DFT results

We ran r²SCAN+rVV10 on ZnAl₂GeSb₄ (I4̄) and found that its unit cell volume is 458.4 Å³ and its number of formula units Z is 2.
We ran r2SCAN on NiAs-type cobalt(II) selenide and found that its unit cell volume (4 atoms) is 62.60 Å³.
We ran PBEsol on FeCo₈ (I4/mmm) and found that its unit cell volume (18 atoms) is 188.7 Å³.
When wurtzite aluminum antimonide is calculated with PBE, the unit cell volume is 120.4 Å³ and the number of atoms in the cell is 4.
We ran vdW-DF3-opt2 on Ba₂V₄Te₃O₁₈ (C2/c) and found that its unit cell volume is 1607 Å³ and its number of formula units Z is 4.
When CaFeGeO₄ (Pnma) is calculated with PBE+U, the unit cell volume (Z = 4) is 380.2 Å³.
When nickel monosilicide (P4/mmm) is calculated with RPBE, the unit cell volume (2 atoms) is 23.31 Å³ and the volume per atom is 11.66 Å³.
We ran r²SCAN+rVV10 on SrCd₂Sb₂ (P3̄m1) and found that its unit cell volume is 151.1 Å³ and its number of atoms in the cell is 5.
When W₇Mo (P4̄m2) is calculated with EAM (force field), the unit cell volume is 132.9 Å³, the number of formula units Z is 1 and the volume per atom is 16.61 Å³.
We ran r²SCAN+rVV10 on CaCu₂Si₂ (I4/mmm) and found that its unit cell volume is 159.1 Å³ and its number of formula units Z is 2.
We ran r²SCAN+rVV10 on V2Ni2GeSi (P4mm) and found that its unit cell volume is 74.41 Å³, its number of formula units Z is 1 and its volume per atom is 12.40 Å³.
When Nb₃RuMo₄ (P4/mmm) is calculated with r2SCAN, the unit cell volume is 129.8 Å³ and the number of atoms in the cell is 8.
We ran SevenNet-0 (machine-learned potential) on AuCu3-type LaTl₃ and found that its unit cell volume is 117.7 Å³, its number of formula units Z is 1 and its volume per atom is 29.42 Å³.
We ran r2SCAN on Sc₂CoNi (Fm3̄m) and found that its unit cell volume (16 atoms) is 251.8 Å³.
We ran LDA on In₃NSb₂ (I4̄m2) and found that its unit cell volume is 316.2 Å³ and its number of atoms in the cell is 12.
When Tl₅ScO₄ (C2/c) is calculated with r²SCAN+rVV10, the unit cell volume (40 atoms) is 804.4 Å³.
We ran PBEsol on AgGaSn2 (P4/mmm) and found that its unit cell volume (4 atoms) is 86.76 Å³.
We ran PBEsol on GdCoPbSi₂ (Aem2) and found that its unit cell volume (Z = 4) is 370.8 Å³.
We ran r²SCAN+rVV10 on Sc₂ZrAs₂Se₂ (P2/c) and found that its unit cell volume (Z = 2) is 319.5 Å³.
We ran PBE+U on Y₂CoAsO₇ (Imma) and found that its unit cell volume (Z = 4) is 508.6 Å³ and its volume per atom is 11.56 Å³.
When ZrTiMoPd (F4̄3m) is calculated with LDA, the unit cell volume is 256.0 Å³ and the number of formula units Z is 4.
We ran r²SCAN+D4 on As₄OS₃·H₂O (P1) and found that its unit cell volume (11 atoms) is 218.7 Å³.
When ScPt₂In (I4̄m2) is calculated with PBEsol, the unit cell volume is 136.1 Å³ and the number of formula units Z is 2.
We ran MS2 on KTlBr₂ (R3̄m) and found that its unit cell volume (hexagonal axes) is 440.2 Å³, its number of atoms in the cell is 12 and its volume per atom is 36.68 Å³.